{"formula": "CaLa2Mg", "sg": "P4mm, No. 99", "xc": "DFT-r2SCAN", "magnetic moment per atom [μB per atom]": 0.00}
{"formula": "U2NpHfN4", "sg": "P2/m, No. 10", "xc": "DFT-r2SCAN", "magnetic moment per atom [μB per atom]": 0.00}